compound & symmetry & functional & result \\
\hline
Ga₂ZnSiSb₄ & #82 & r²SCAN+rVV10 & cell volume (Z = 2) 444.2 Å³ \\
Ti3Te & P63/mmc & PET-OMAD-S (machine-learned potential) & cell volume V 136.7 Å³; number of formula units Z 2; volume per atom 17.09 Å³ \\
AlCs₂H₅ & #123 & B3LYP & volume of the unit cell (8 atoms) 167.0 Å³; volume per atom 20.88 Å³ \\
SnCo₂Mg₂ & #127 & DFT-r2SCAN & cell volume 170.2 Å³; number of atoms in the cell 10 \\